First-principles data

Within PBEsol+DMFT at 600 K with J = 1 eV and a fixed double counting, paramagnetic, BaFeZnP₂ (space group P4/nmm) (j: 1.0, double counting: fixed, kelvin: 600) is found to have a charge gap of the paramagnetic DMFT solution of 0.0 eV, a ratio of the DMFT effective mass to the band mass of 2.10, an electronic specific heat coefficient γ per formula unit from dynamical mean-field theory of 10.7 mJ/(mol K²), a maximum single-axis long-lived local moment of the paramagnetic phase from DMFT of 0.90 μB and a largest equal-time local moment along one axis in DMFT of 2.10 μB.
Within DD-RSH-CAM, S-site Cl (Cl_{S}) in SrLa₂S₂F₄ (space group I4/mmm) (remark: further charges may be stable) is found to have an ε(+1/0) − Ev of 3.50 eV and an Ec − ε(+1/0) of 0.04 eV.